We ran PBE on FeGe2Tc4V (P4/mmm) and found that its volume of the conventional unit cell (Z = 1) is 110.1 Å³. We ran r2SCAN on BiSe6SrY2 (P-1) and found that its volume of the unit cell is 2468 Å³ and its number of formula units Z is 8. We ran r²SCAN+rVV10 on CaBe2P2 (P-3m1) and found that its unit cell volume (Z = 1) is 79.60 Å³ and its volume per atom is 15.92 Å³. We ran r²SCAN+rVV10 on Sr4Zr3TiO12 (I4mm) and found that its volume of the unit cell is 544.4 Å³, its number of atoms in the cell is 40 and its volume per atom is 13.61 Å³.